Simulation summary

Crystal; Symmetry; Method; Result
YBiF₆; #225; DFT-r2SCAN; formation energy -3.43 eV/atom
Na₂CrMoO₄; #10; r²SCAN+U; "electron density of states mass 1.7 m_e; effective density of conduction states at 300 K 5.5e+19 per cm³; distance to the next conduction band of its spin 0.37 eV; hole mass 3.9 m_e; hole density of states mass 15 m_e; effective density of valence states at 300 K 1.4e+21 per cm³"